crystal & symmetry & case & functional & remark & result \\
\hline
Zn$_4$Cu$_6$VTa & I4/mmm, No. 139 & at 5 GPa & HSE06 & - & atomic volume 12.8 Å^3/atom \\
Cd$_2$Hg$_2$MgTe$_5$ & I-4m2, No. 119 & - & r²SCAN+rVV10 & - & magnetic moment per atom 0.00 μ_B/atom \\
BaY$_2$O$_4$ (barium yttrium oxide) & Pnma, No. 62 & (100) face, outermost layer half a plane of Ba, subsurface O & r²SCAN & - & calculated surface band gap 2.63 eV \\
MnBeF$_6$ & P2$_1$/c, No. 14 & - & r²SCAN & - & average discharge voltage to a 1.5 V cutoff vs. Li metal 3.16 V; Li storage capacity down to 1.5 V 602 mAh/g; volumetric change when discharged against lithium to a 1.5 V cut-off 22 % \\
Ag$_8$Ti & I4/mmm, No. 139 & - & r²SCAN & - & E$_{form}$ 0.08 eV/atom \\
Cu$_8$CoTi$_7$ & Pmm2, No. 25 & -1.5% uniaxial strain along [001] & EAM (force field) & - & atomic volume 14.4 Å^3/atom \\
1L-InSe/1L-PdSe$_2$ & - & - & r²SCAN+rVV10 with HSE06 band edges & this method failed a lab check: barrier for holes & band offset VBM(PdSe$_2$) − VBM(InSe) 0.521 eV \\
Ca$_4$Si$_2$O$_7$F$_2$ & P2$_1$/c, No. 14 & $\mathrm{Dy_{Ca}}$, site 4e at 0.03 0.08 0.32 & r²SCAN with HSE06 band edges & - & zero-phonon transition energy for hole capture by the q = 0 defect 5.60 eV; reorganisation energy λ for hole capture by a centre of charge 0 1.19 eV; average phonon energy for hole capture in charge state 0 61 meV; lower bound on the Huang–Rhys factor S for hole capture in charge state 0 19.6; classical energy barrier for hole capture by multiphonon emission at charge 0 4.09 eV; peak emission energy E$_{em}$ for hole capture at charge 0 (if radiative) 4.41 eV \\
SrMg2Au & Cmcm & - & r²SCAN & - & maximum phonon energy 30 meV \\
6R-tantalum disulfide & - & $\mathrm{Nb_{Ta}}$ (site 2 of 2), 12.5% Nb & r²SCAN+D3(BJ) & - & cell parameter a 3.342 Å; unit-cell edge length c 35.75 Å; mean distance between the dopant and its 6 nearest neighbours 2.476 Å; atomic volume change ΔΩ/Ω$_0$ 0.030 % \\
GaAg$_2$SbS$_4$ & Pmn2$_1$, No. 31 & - & r²SCAN & - & electric field gradient (EFG) V$_{zz}$ at antimony nuclei -17.3 ×10²¹ V/m²; EFG asymmetry parameter η at the Sb site 0.15; Sb quadrupolar coupling constant C$_Q$ (absolute value) 227 MHz; highest pure quadrupole resonance frequency of antimony 67.6 MHz \\
Mg4AlSn & P4/mmm & (101) surface, 11.6 Å film & r²SCAN & doubtful & near-Fermi-level density of states (DOS, window half-width ≈ 0.2 eV) 0.442 states/eV per atom \\
BaSr2Sc2O6 & I4/mmm & - & r²SCAN & - & second-order elastic constant C$_{11}$ 152 GPa; second-order elastic constant C$_{12}$ 108 GPa; second-order elastic constant C$_{13}$ 67.0 GPa; second-order elastic constant C$_{33}$ 184 GPa; second-order elastic constant C$_{44}$ 50.0 GPa; second-order elastic constant C$_{66}$ 80.0 GPa \\
InPt$_2$SrSb & P2$_1$/m, No. 11 & - & r²SCAN & - & second-order elastic constant C$_{11}$ 132 GPa; second-order elastic constant C$_{12}$ 63.8 GPa; second-order elastic constant C$_{13}$ 82.9 GPa; second-order elastic constant C$_{22}$ 129 GPa; second-order elastic constant C$_{23}$ 89.6 GPa; second-order elastic constant C$_{33}$ 131 GPa \\
CuGaTe2 & R3m & (0001) surface, ending in Te over Ga & r²SCAN+rVV10 & - & WF 4.28 eV \\
Mn$_{12}$O$_7$F$_{17}$ & P1, No. 1 & - & r²SCAN+U & - & atomic volume 11.7 Å^3/atom \\